DFT results

r2SCAN+rVV10 gives Ta2WS2Se4 [P3m1] a unit cell volume of 193.1 Å³ and a number of atoms in the cell of 9. SG4 predicts that InGa$_{3}$P$_{2}$Sb$_{2}$ [C2] has a unit-cell volume of 401.1 Å³ and a number of atoms in the cell of 16. LDA predicts that MgHgCd$_{2}$Te$_{4}$ [Cm] has a unit cell volume (16 atoms) of 520.0 Å³. r2SCAN+rVV10 predicts that Na₃HoCl₆ [P2₁/c, monoclinic] has a conventional cell volume of 480.0 Å³ and a number of atoms in the cell of 20. r²SCAN gives TiSn$_{2}$ [I4/mcm] a cell volume of 279.7 Å³, a number of atoms in the cell of 12 and a volume per atom of 23.31 Å³. r²SCAN predicts that Ca$_{3}$WInAs$_{5}$ [P6$_{3}$mc] has a cell volume V of 577.4 Å³, a number of formula units Z of 2 and a volume per atom of 28.87 Å³. PET-OMat-S (machine-learned potential) predicts that Mn$_{3}$Co$_{4}$Ge [P4/mmm] has a cell volume of 93.52 Å³, a number of formula units Z of 1 and a volume per atom of 11.69 Å³. GGA-PBEsol predicts that Al$_{2}$TaNbO$_{8}$ [Pnc2] has a unit cell volume (24 atoms) of 240.7 Å³. r²SCAN predicts that CaAgIn$_{6}$ [P4/mmm] has a volume of the unit cell (8 atoms) of 212.6 Å³. GGA-PBEsol gives SmLaRh2Pt2 [Imm2] a cell volume of 221.0 Å³ and a number of atoms in the cell of 12. PBE+D3(BJ) predicts that MgSiN$_{2}$ (magnesium silicon nitride) [R-3m] has a unit-cell volume (hexagonal axes, 12 atoms) of 101.0 Å³ and a volume per atom of 8.416 Å³. r2SCAN+rVV10 gives RbBi$_{2}$F$_{7}$ [P-3m1] a cell volume V of 151.9 Å³ and a number of formula units Z of 1.